Computed values

Task: estimate the HSE06 result for the potassium cadmium tin telluride K2CdSnTe4 (space group I-42m, tetragonal).
Answer: calculated min. direct gap 1.63 eV

Q: What does PBEsol give for SiC: 4H-SiC with 2 Al, 1 C and 1 N added, and 2 Si removed, in charge state −2, structure 881bb1?
A: The energy relative to the starting structure is -1.40 eV.

Q: What does r2SCAN give for TiH4As2O9 (space group Iba2)?
A: The E_f is -1.55 eV atom⁻¹.

Q: What does r2SCAN+U give for SrLaMnFeO6 (space group R3)?
A: The maximum atomic magnetic moment μ_max is 3.91 Bohr magnetons, the saturation magnetisation μ_0M_s is 0.80 T and the energy advantage of parallel spin alignment over the best alternative arrangement is 6 meV per magnetic atom.

Task: estimate the r2SCAN result for silver tantalate (space group R-3c, rhombohedral).
Answer: ρ 9.23 g/cm^3, E_hull (compound itself excluded from the hull) -1 meV/atom and E_coh 6.10 eV atom⁻¹
When AgTaO3 (perovskite type) is measured, the density is 9.244 g/cm³ (X-ray cell volume).

Task: estimate the SevenNet-0 (machine-learned potential) result for β′-CuZn (under biaxial strain of +1% in the (111) plane) (remark: without LO-TO splitting).
Answer: highest Γ-point phonon frequency 187 cm^-1

Task: estimate the r2SCAN result for Cs2SeBr6 (space group Fm-3m).
Answer: r2SCAN high-frequency relative permittivity 4.24

Q: What does revTPSS give for the ordered Hg0.8Zn0.2Se (11-20) surface (space group R3m, rhombohedral) (t_film = 4.4 Å)?
A: The calculated electronic band gap is 1.42 eV.

Task: estimate the MACE-MPA-0 (machine-learned potential) result for Ni (space group P6/mmm).
Answer: total energy with respect to the face-centered cubic phase 106.7 meV/atom

Q: What does PBE give for the calcium palladium oxide CaPd2O4 (space group I4_1/a, tetragonal)?
A: The ρ is 6.00 g/cm^3, the E_hull (compound itself excluded from the hull) is 67 meV/atom, the E_coh is 4.29 eV atom⁻¹ and the D(EF) is 0.83 per eV per atom.

Task: estimate the PBE result for IrZnGa2 (space group P42/mnm).
Answer: ρ 9.11 g/cm^3, E_hull (compound itself excluded from the hull) -51 meV/atom, E_coh 3.81 eV atom⁻¹ and D(EF) 0.08 per eV per atom

Q: What does PET-OMAD-S (machine-learned potential) give for the V-Zn compound VZn3 (space group Pm-3m, cubic)?
A: The aggregate compressional wave velocity VP is 5.379 km/s, the S-wave velocity of the polycrystalline material is 2.978 km/s and the Debye temperature from elastic constants is 417.1 K.

Task: estimate the PBE result for Co4AlSi2P (space group P1).
Answer: ρ 6.55 g/cm^3, E_hull (compound itself excluded from the hull) 43 meV/atom, E_coh 5.07 eV atom⁻¹ and D(EF) 0.17 per eV per atom

Q: What does r2SCAN give for hcp titanium (under biaxial strain of -2.4% in the (0001) plane)?
A: The ρλ figure of merit for basal-plane transport is 14.04 10⁻¹⁶ Ω m², the ρλ product along [001] is 10.28 10⁻¹⁶ Ω m², the E_strained − E_unstrained is 13.82 meV/atom and the half-trace of the in-plane stress tensor (compression negative) is -5.548 GPa.

Task: estimate the linear response in r2SCAN result for Y2C2HCl (space group Cm, monoclinic).
Answer: electron-phonon coupling constant λ 0.77

Task: estimate the r2SCAN+rVV10 result for the magnesium copper phosphide MgCuP (space group Pnma, orthorhombic).
Answer: frequency of the softest optical mode at the Brillouin-zone center 76 cm^-1 and highest Γ-point phonon frequency including LO–TO splitting 363 cm^-1

Task: estimate the PBE result for potassium nitrate (space group P3_1, trigonal).
Answer: ρ 2.15 g/cm^3, E_hull (compound itself excluded from the hull) 29 meV/atom and E_coh 4.09 eV atom⁻¹
In experiments on KNO3 (Pnma), the cohesive energy is 1804.1 kJ/mol, or 3.7396 eV per atom (enthalpy of atomisation at 298 K). In experiments on KNO3 (saltpeter, Pnma), the density is 2.11 g/cm³ (283.8 K).

Task: estimate the PBE result for the lithium manganese germanide Li2Mn13Ge5 (space group R3m, rhombohedral).
Answer: ρ 7.49 g/cm^3, E_hull (compound itself excluded from the hull) 35 meV/atom, E_coh 3.72 eV atom⁻¹ and D(EF) 0.62 per eV per atom

Q: What does rigid-ion Morse (force field) give for ordered Mg0.5Zn0.5O (space group P4/mmm, tetragonal) (under biaxial strain of +1.6% in the (110) plane)?
A: The E_strained − E_unstrained is 4.595 meV/atom and the half-trace of the in-plane stress tensor (compression negative) is 4.742 GPa.

Q: What does r2SCAN+rVV10 give for Pb2CrI6 (space group P-1)?
A: The mean atomic volume is 39.4 Å3/atom.

Q: What does PBEsol+DMFT at 600 K, paramagnetic give for Ca3Cr2O6 (space group C2/m) (double counting: following, kelvin: 600)?
A: The DMFT band gap in the paramagnetic phase is 2.7 eV, the largest screened local moment along one axis from paramagnetic DMFT is 2.9 Bohr magnetons and the largest instantaneous local magnetic moment along one axis from DMFT is 3.08 Bohr magnetons.

Q: What does r2SCAN+rVV10 give for Cs2AgPdI5 (space group P4/mmm)?
A: The ρ is 5.05 g/cm^3, the E_hull (compound itself excluded from the hull) is 24 meV/atom and the E_coh is 2.76 eV atom⁻¹.

Task: estimate the r2SCAN+rVV10 with independent particles and HSE06's gap result for Rb2Na2BaP2 (space group R-3m).
Answer: ε∞ (IPA) 7.84, spread in the absorption edge across light polarizations 0.33 eV and α(589 nm) 10.56 per μm

Task: estimate the PBE result for the lead zinc fluoride PbZnF6 (space group R-3, rhombohedral).
Answer: ρ 5.21 g/cm^3, E_hull (compound itself excluded from the hull) -46 meV/atom and E_coh 3.43 eV atom⁻¹

Task: estimate the r2SCAN result for body-centered cubic tantalum (at a pressure of 12 GPa).
Answer: calculated electronic band gap 0.00 eV
In experiments on Ta (Im-3m) at ambient pressure, the band gap is 0 eV (a metal, no gap).

Task: estimate the r2SCAN+rVV10 result for Ba2Mn2Sb2O (space group P6_3/mmc, hexagonal).
Answer: ρ 5.64 g/cm^3, E_hull (compound itself excluded from the hull) -40 meV/atom and E_coh 4.23 eV atom⁻¹

Task: estimate the r2SCAN result for TlCrGeS4 (space group P2/m).
Answer: E_f -0.64 eV atom⁻¹

Q: What does r2SCAN, from the optical spectrum give for Al2Hf5N3 (space group R-3m)?
A: The free-carrier plasma energy is 3.33 eV.

Q: What does MEAM (force field) give for fluorite-type platinum dialuminide (space group Fm-3m, cubic) (under biaxial strain of +4.5% in the (110) plane, other dimensions fixed)?
A: The lowest zone-center optical phonon frequency (negative if imaginary) is 202.7 cm^-1.

Q: What does LDA give for titanium monosilicide (space group Cmmm, orthorhombic) (under biaxial strain of -1.5% in the (001) plane)?
A: The lowest zone-center optical phonon frequency (negative if imaginary) is 151.3 cm^-1.

Q: What does r2SCAN give for Pd6SnPo2 (space group I4mm, tetragonal)?
A: The mean atomic volume is 19.7 Å3/atom.

Task: estimate the r2SCAN result for Ni3Be2Si2 (space group R-3m).
Answer: mean atomic volume 10.4 Å3/atom